First-principles data

According to r2SCAN, ScTiAl2 (P4/mmm) has a formation energy from the elements of -0.4 eV atom⁻¹.